Simulation summary

Compound  Symmetry  Method  Mean atomic volume [Å³/atom]
monoclinic Ca2IrAuIn4  Pm  PET-OMat-S (machine-learned potential)  24
trigonal Mg7Ga2  P-31m  DFT (r2SCAN)  21
BaSI  C2/m  r2SCAN+rVV10  36
monoclinic Mo4Mn2Zn3C3  C2/c  DFT (r2SCAN)  13